Q: What does MACE-MPA-0+D3(BJ) (machine-learned potential) give for HfNI in P4/nmm?
A: The volume of the unit cell (6 atoms) is 130.5 Å³.